DFT results

r2SCAN predicts that Sr₃Ir₈B₆ (No. 69) has a Sr 4d partial density of states at the Fermi level per eV per Sr atom of 0.12, an Ir 5d partial density of states at the Fermi level per eV per Ir atom of 0.23 and a B 2p partial density of states at the Fermi level per eV per B atom of 0.13.
r2SCAN predicts that Sc₂Mn₄Co₃C₃ (No. 15) has a Sc 3d partial density of states at the Fermi level per eV per Sc atom of 0.16, a Mn 3d partial density of states at the Fermi level per eV per Mn atom of 0.24, a Co 3d partial density of states at the Fermi level per eV per Co atom of 0.53 and a C 2p partial density of states at the Fermi level per eV per C atom of 0.077.
r2SCAN predicts that SrCa₂MgAg₄ (No. 166) has a Sr 4d partial density of states at the Fermi level per eV per Sr atom of 0.85, a Ca 3d partial density of states at the Fermi level per eV per Ca atom of 0.62 and an Ag 4d partial density of states at the Fermi level per eV per Ag atom of 0.027.
r2SCAN gives WCr₈ (No. 139) a W 5d partial density of states at the Fermi level per eV per W atom of 0.14 and a Cr 3d partial density of states at the Fermi level per eV per Cr atom of 0.10.
r2SCAN gives Tl₂Cr₂VSe₆ (No. 12) a Tl 6s partial density of states at the Fermi level per eV per Tl atom of 0.059, a Tl 6p partial density of states at the Fermi level per eV per Tl atom of 0.025, a Cr 3d partial density of states at the Fermi level per eV per Cr atom of 0.13, a V 3d partial density of states at the Fermi level per eV per V atom of 0.95 and a Se 4p partial density of states at the Fermi level per eV per Se atom of 0.29.
r2SCAN+rVV10 gives NaUZrSe4 (Imma) a U 6d partial density of states at the Fermi level per eV per U atom of 0.085, a U 5f partial density of states at the Fermi level per eV per U atom of 0.89, a Zr 4d partial density of states at the Fermi level per eV per Zr atom of 0.52 and a Se 4p partial density of states at the Fermi level per eV per Se atom of 0.049.
r2SCAN gives Sc6InP2Se3 (C2/m) a Sc 3d partial density of states at the Fermi level per eV per Sc atom of 0.54, an In 5s partial density of states at the Fermi level per eV per In atom of 0.005, an In 5p partial density of states at the Fermi level per eV per In atom of 0.44, a P 3p partial density of states at the Fermi level per eV per P atom of 0.048 and a Se 4p partial density of states at the Fermi level per eV per Se atom of 0.069.
r2SCAN gives CuZnCr₄Se₈ (No. 216) a Cu 3d partial density of states at the Fermi level per eV per Cu atom of 0.54, a Zn 3d partial density of states at the Fermi level per eV per Zn atom of 0.017, a Cr 3d partial density of states at the Fermi level per eV per Cr atom of 0.23 and a Se 4p partial density of states at the Fermi level per eV per Se atom of 0.42.
r2SCAN gives Cu₅Al (No. 189) a Cu 3d partial density of states at the Fermi level per eV per Cu atom of 0.086 and an Al 3p partial density of states at the Fermi level per eV per Al atom of 0.41.
r2SCAN predicts that MgAg₃Al₂ (No. 194) has an Ag 4d partial density of states at the Fermi level per eV per Ag atom of 0.052 and an Al 3p partial density of states at the Fermi level per eV per Al atom of 0.39.
r2SCAN gives Y2RhZn (P4/mmm) an Y 4d partial density of states at the Fermi level per eV per Y atom of 0.64, a Rh 4d partial density of states at the Fermi level per eV per Rh atom of 0.48 and a Zn 3d partial density of states at the Fermi level per eV per Zn atom of 0.013.
r2SCAN predicts that Zr₃PdPt₂In₃ (No. 189) has a Zr 4d partial density of states at the Fermi level per eV per Zr atom of 0.50, a Pd 4d partial density of states at the Fermi level per eV per Pd atom of 0.076, a Pt 5d partial density of states at the Fermi level per eV per Pt atom of 0.16, an In 5s partial density of states at the Fermi level per eV per In atom of 0.014 and an In 5p partial density of states at the Fermi level per eV per In atom of 0.11.
r2SCAN predicts that BaPd₂GaAl₂ (No. 63) has a Ba 5d partial density of states at the Fermi level per eV per Ba atom of 0.55, a Pd 4d partial density of states at the Fermi level per eV per Pd atom of 0.23, a Ga 4s partial density of states at the Fermi level per eV per Ga atom of 0.033, a Ga 4p partial density of states at the Fermi level per eV per Ga atom of 0.33 and an Al 3p partial density of states at the Fermi level per eV per Al atom of 0.48.
r2SCAN predicts that Co₂Zr₃B₂N₃ (No. 139) has a Co 3d partial density of states at the Fermi level per eV per Co atom of 0.95, a Zr 4d partial density of states at the Fermi level per eV per Zr atom of 0.51, a B 2p partial density of states at the Fermi level per eV per B atom of 0.072 and a N 2p partial density of states at the Fermi level per eV per N atom of 0.10.
r2SCAN predicts that IrSnP (No. 14) has an Ir 5d partial density of states at the Fermi level per eV per Ir atom of 0.25, a Sn 5s partial density of states at the Fermi level per eV per Sn atom of 0.023, a Sn 5p partial density of states at the Fermi level per eV per Sn atom of 0.28 and a P 3p partial density of states at the Fermi level per eV per P atom of 0.25.
r2SCAN gives Ba2Au2Al6Ge3 (I4mm) a Ba 5d partial density of states at the Fermi level per eV per Ba atom of 0.28, an Au 5d partial density of states at the Fermi level per eV per Au atom of 0.046, an Al 3p partial density of states at the Fermi level per eV per Al atom of 0.17, a Ge 4s partial density of states at the Fermi level per eV per Ge atom of 0.019 and a Ge 4p partial density of states at the Fermi level per eV per Ge atom of 0.18.
r2SCAN predicts that MnCo₃Ga₄ (No. 123) has a Mn 3d partial density of states at the Fermi level per eV per Mn atom of 0.62, a Co 3d partial density of states at the Fermi level per eV per Co atom of 0.49, a Ga 4s partial density of states at the Fermi level per eV per Ga atom of 0.015 and a Ga 4p partial density of states at the Fermi level per eV per Ga atom of 0.14.
r2SCAN predicts that CaZn₂Ga (No. 38) has a Ca 3d partial density of states at the Fermi level per eV per Ca atom of 0.41, a Zn 3d partial density of states at the Fermi level per eV per Zn atom of 0.007, a Ga 4s partial density of states at the Fermi level per eV per Ga atom of 0.025 and a Ga 4p partial density of states at the Fermi level per eV per Ga atom of 0.34.
r2SCAN gives Y2Rh2Zn (C2/c) an Y 4d partial density of states at the Fermi level per eV per Y atom of 0.57, a Rh 4d partial density of states at the Fermi level per eV per Rh atom of 0.33 and a Zn 3d partial density of states at the Fermi level per eV per Zn atom of 0.013.
r2SCAN predicts that HfTi₂Pd₄As₄ (No. 6) has a Hf 5d partial density of states at the Fermi level per eV per Hf atom of 0.21, a Ti 3d partial density of states at the Fermi level per eV per Ti atom of 0.38, a Pd 4d partial density of states at the Fermi level per eV per Pd atom of 0.068, an As 4s partial density of states at the Fermi level per eV per As atom of 0.003 and an As 4p partial density of states at the Fermi level per eV per As atom of 0.063.
r2SCAN gives Ti4CrBi2 (I4/mcm) a Ti 3d partial density of states at the Fermi level per eV per Ti atom of 0.29, a Cr 3d partial density of states at the Fermi level per eV per Cr atom of 0.28, a Bi 6s partial density of states at the Fermi level per eV per Bi atom of 0.004 and a Bi 6p partial density of states at the Fermi level per eV per Bi atom of 0.11.
r2SCAN gives LaIr₄In₂Ge₄ (No. 121) a Ge 4p partial density of states at the Fermi level per eV per Ge atom of 0.15.
r2SCAN predicts that BaRh4B4 (P42/n) has a Ba 5d partial density of states at the Fermi level per eV per Ba atom of 0.37, a Rh 4d partial density of states at the Fermi level per eV per Rh atom of 0.68 and a B 2p partial density of states at the Fermi level per eV per B atom of 0.28.
r2SCAN gives Fe₄Ni₁₅Ge (No. 123) a Fe 3d partial density of states at the Fermi level per eV per Fe atom of 0.24, a Ni 3d partial density of states at the Fermi level per eV per Ni atom of 0.63, a Ge 4s partial density of states at the Fermi level per eV per Ge atom of 0.035 and a Ge 4p partial density of states at the Fermi level per eV per Ge atom of 0.21.
r2SCAN+rVV10 gives La7Co2Bi3 (Cmmm) a La 5d partial density of states at the Fermi level per eV per La atom of 0.74, a La 4f partial density of states at the Fermi level per eV per La atom of 0.089, a Co 3d partial density of states at the Fermi level per eV per Co atom of 0.27, a Bi 6s partial density of states at the Fermi level per eV per Bi atom of 0.010 and a Bi 6p partial density of states at the Fermi level per eV per Bi atom of 0.095.
r2SCAN predicts that Ca₂Fe₂Ni₁₅ (No. 166) has a Ca 3d partial density of states at the Fermi level per eV per Ca atom of 0.16, a Fe 3d partial density of states at the Fermi level per eV per Fe atom of 0.61 and a Ni 3d partial density of states at the Fermi level per eV per Ni atom of 0.86.
r2SCAN predicts that Sr₂Pd₄SnSb₃ (No. 115) has a Sr 4d partial density of states at the Fermi level per eV per Sr atom of 0.38, a Pd 4d partial density of states at the Fermi level per eV per Pd atom of 0.32, a Sn 5s partial density of states at the Fermi level per eV per Sn atom of 0.14, a Sn 5p partial density of states at the Fermi level per eV per Sn atom of 0.39, a Sb 5s partial density of states at the Fermi level per eV per Sb atom of 0.053 and a Sb 5p partial density of states at the Fermi level per eV per Sb atom of 0.56.
r2SCAN predicts that Nb5Ir7 (Pmm2) has a Nb 4d partial density of states at the Fermi level per eV per Nb atom of 1.08 and an Ir 5d partial density of states at the Fermi level per eV per Ir atom of 0.59.
r2SCAN gives Co3Ge4 (Pnma) a Co 3d partial density of states at the Fermi level per eV per Co atom of 0.29, a Ge 4s partial density of states at the Fermi level per eV per Ge atom of 0.019 and a Ge 4p partial density of states at the Fermi level per eV per Ge atom of 0.072.
r2SCAN predicts that Ag₁₃Al₂ (No. 2) has an Ag 4d partial density of states at the Fermi level per eV per Ag atom of 0.044 and an Al 3p partial density of states at the Fermi level per eV per Al atom of 0.52.
r2SCAN predicts that Hf₂MnRh (No. 123) has a Hf 5d partial density of states at the Fermi level per eV per Hf atom of 0.20, a Mn 3d partial density of states at the Fermi level per eV per Mn atom of 0.31 and a Rh 4d partial density of states at the Fermi level per eV per Rh atom of 0.24.
r2SCAN gives Ta2V3Mn (P63/mmc) a Ta 5d partial density of states at the Fermi level per eV per Ta atom of 0.27, a V 3d partial density of states at the Fermi level per eV per V atom of 0.41 and a Mn 3d partial density of states at the Fermi level per eV per Mn atom of 0.35.